Ba₄Cu₃Au (#25) by r²SCAN -> Ba 5d partial density of states at the Fermi level per eV per Ba atom 0.93, Cu 3d partial density of states at the Fermi level per eV per Cu atom 0.055, Au 5d partial density of states at the Fermi level per eV per Au atom 0.047
Cd₃(AsO₄)₂ (#14), N_O defect, 4e site at (0.08, 0.57, 0.67), most favorable growth conditions for the defect by r2SCAN with HSE06 band edges (remark: further charges may be stable) -> charge-state +3 formation energy (EF at the VB maximum) -0.60 eV, charge-state +2 formation energy (EF at the VB maximum) 0.56 eV, charge-state +1 formation energy (EF at the VB maximum) 2.54 eV, charge-state 0 formation energy (EF at the VB maximum) 3.61 eV, charge-state -1 formation energy (EF at the VB maximum) 5.69 eV
ordered Ge₀.₂₅Si₀.₇₅O₂ (#154), N_O defect, Wyckoff position 6c at (0.06, 0.85, 0.56) by r2SCAN with HSE06 band edges (remark: further charges may be stable) -> emission linewidth at 300 K for hole capture by the -1 charge state 0.79 eV
Ru₂O₅ (#15) by r²SCAN -> volume scaling exponent of the magnetic moment 0.90, inverse volume compressibility 170 GPa
orthorhombic LaAsTe(100)/hexagonal K₃Sb(0001) interface by r2SCAN+rVV10 with HSE06 band edges -> CBM of LaAsTe relative to K₃Sb -0.46 eV
C₁₈H₁₂F₄ (#2), under uniaxial strain of +2% in the [010] direction by HSE06+D3 -> largest C–ligand distance in the first coordination shell 1.449 Å, average transverse strain -0.878 %
Na3Tl3MnBr8 (R-3m) by r2SCAN+U+rVV10 -> conduction-band density-of-states effective mass 0.59 m₀, effective density of states for electrons at T = 300 K 1.1e+19 per cm³, energy distance to the next-lowest conduction band with the same spin orientation 0.39 eV, hole effective mass 0.81 m₀, valence-band density-of-states effective mass 1.1 m₀, Nv at 300 K 3e+19 per cm³
La₂Ir₄AlSi₃ (#115) by r²SCAN -> shear modulus of elasticity 59.1 GPa, Young's modulus (Y) 159 GPa, lateral contraction ratio ν 0.34, D_calc 10.8 g/cm^3, inverse volume compressibility 169 GPa, universal anisotropy index A^U 0.35
Au₂Zn₃Al (#63) by r²SCAN -> electric field gradient Vzz at Al -1.52 ×10²¹ V/m², Al quadrupolar asymmetry parameter ηQ 0.27, absolute value of the nuclear quadrupole coupling constant of aluminum 5.39 MHz, highest nuclear quadrupole resonance frequency of aluminum 1.59 MHz
BaRuAgP (#129) by r²SCAN -> imaginary dielectric function ε2 (interband only) at 0.5 eV 31, imaginary dielectric function ε2 (interband only) at 0.75 eV 29, imaginary dielectric function ε2 (interband only) at 1 eV 28, imaginary dielectric function ε2 (interband only) at 1.25 eV 16, imaginary dielectric function ε2 (interband only) at 1.5 eV 13, imaginary dielectric function ε2 (interband only) at 2 eV 13
CaTa₆C₃S₆ (#12) by r²SCAN -> elastic constant C44 37.1 GPa, elastic constant C55 36.8 GPa, elastic constant C66 93.0 GPa, elastic constant C15 -1.1 GPa, elastic constant C25 1.8 GPa, elastic constant C35 0.3 GPa
ZrTi₂O₆ (#8) by HSE06+BSE -> lowest direct exciton binding energy 0.379 eV, refractive index at λ = 589 nm from the Bethe–Salpeter equation 2.419
BaGeP₂ (#15) by r2SCAN+rVV10 -> ΔHf -0.76 eV per atom
SrIBr (#12) by r2SCAN+rVV10 -> average electron effective mass 0.73 m₀
Rb₂Ce₂CdSe₆ (#12) by r²SCAN -> non-SOC r2SCAN band gap 1.10 eV
IrSnBi (#216) by r²SCAN -> DOS at EF 0.58 per eV per atom
monoclinic Ga₂O₃(100)/cubic Si(100) junction by r2SCAN+rVV10 -> closest atomic contact across the interface 1.64 Å
V4WCr3N4 (Amm2) by HSE -> average volume per atom 9.8 Å^3/atom
PdS2O7 (P21/c) by r2SCAN shifted to the HSE06 gap -> RI (long-wavelength limit) 1.74, electronic contribution to the dielectric constant 3.03, n at 589 nm 1.78, long-wavelength birefringence 0.029, birefringence at 589 nm 0.040, Abbe number (νd) 23
La₂₀Cu₉O₄₀ (#2) by r²SCAN -> hole effective mass along a direction 4° from [110] 2.7 m₀, hole effective mass at 7° from the normal to the ab plane 20 m₀
RbBa₂P₅O₁₅ (#7) by r²SCAN -> elastic constant C46 3.8 GPa
La₃MgO (#221) by r2SCAN+rVV10 -> average volume per atom 26.5 Å^3/atom
RbIr4In6 (P-6m2) by r2SCAN+rVV10 -> magnetization M 0.00 μB/atom
ordered LaTe₀.₅Se₀.₁₂₅S₀.₃₇₅ (#166) by r2SCAN+rVV10 -> ε′(633 nm) -0.90, imaginary dielectric function ε2(633 nm) 2.9